Compound & Space group & Case & Theory & Remark & Result & experiment \\
\hline
Ga$_{2}$TeSe$_{4}$ & I4/m & I replacing Se, under the most favorable growth conditions for the defect & r2SCAN+rVV10 with HSE06 band edges & further charges may be stable & formation energy for E$_{F}$ in the middle of the band gap 1.87 eV & - \\
Ba$_{5}$Nb$_{4}$O$_{15}$ & P$\bar{3}$m1 & - & GGA-PBEsol & - & cell parameter a 5.767 Å; c 11.724 Å & a = 5.79, c = 11.75 Å (Ba5Ta4O15 type) \\
Mo$_{4}$SnGeC$_{2}$ & P$\bar{6}$m2 & - & r²SCAN & - & principal EFG component V$_{zz}$ at the Sn site -27.3 ×10²¹ V/m²; asymmetry parameter η of the Sn EFG tensor 0.00; principal EFG component V$_{zz}$ at the Ge site -13.2 ×10²¹ V/m²; asymmetry parameter η of the Ge EFG tensor 0.00; magnitude of the Ge quadrupole coupling constant 62.6 MHz; highest nuclear quadrupole resonance frequency of germanium 10.4 MHz & - \\
Cd$_{2}$GeTe$_{4}$ & I$\bar{4}$ & temperature: 600, bands: hse06, carriers: electrons, doping: 19 & r2SCAN's bands fitted to HSE06's (with spin-orbit coupling) & - & HSE06 band gap of the underlying bands, including spin–orbit coupling 1.02 eV & - \\
CdSbP & C2 & - & LAK & doubtful: it includes the strain energy of another functional's geometry & E$_{form}$ -0.1 eV per atom & - \\
B in place of Si at the interface of NiSi(001) on Si(001) & - & 1.12×10¹⁴ per cm² & HSE & another sort of site lies lower; the contact is strongly strained; an idealized interface; the same calculation in r2SCAN failed its lab check & energy of segregation from the silicon interior to the interface -1.08 eV; E(solute at interface) − E(solute in bulk NiSi) -1.68 eV; dopant energy difference (NiSi interior minus Si interior) 0.60 eV & - \\
YbMn$_{2}$Ge$_{2}$ & I4/mmm & - & r²SCAN & - & principal EFG component V$_{zz}$ at the Mn site 0.65 ×10²¹ V/m²; asymmetry parameter η of the Mn EFG tensor 0.00; magnitude of the Mn quadrupole coupling constant 5.17 MHz; highest nuclear quadrupole resonance frequency of manganese 1.55 MHz; principal EFG component V$_{zz}$ at the Ge site 9.23 ×10²¹ V/m²; asymmetry parameter η of the Ge EFG tensor 0.00 & - \\
Cd$_{3}$ZnS$_{4}$ & P$\bar{4}$3m & - & r2SCAN with HSE06 band edges & - & p-type limit of E$_{F}$ − E$_{V}$ 0.03 eV; n-type doping limit below the CBM -0.73 eV & - \\
In$_{3}$Ga$_{2}$P$_{5}$ & I$\bar{4}$m2 & - & SevenNet-0 (machine-learned potential) & - & average volume per atom 24 Å3/atom & - \\
MgZr$_{2}$Pt$_{9}$ & P4/mmm & - & r²SCAN & - & ⟨q$_{Bader}$⟩(Mg) 1.65 e; ⟨q$_{Bader}$⟩(Zr) 1.95 e; ⟨q$_{Bader}$⟩(Pt) -0.62 e & - \\
Hf3TiB2C3 & P3m1 & (10-12) surface & r²SCAN & - & surface energy per unit area 2.4 J/m2 & - \\
Au12AgIn3 & Amm2 & neutral Au vacancy (site 2 of 6), 32-atom cell & HSE12s & - & N(E) within ~0.4 eV of E$_{F}$ 0.257 states/eV per atom & - \\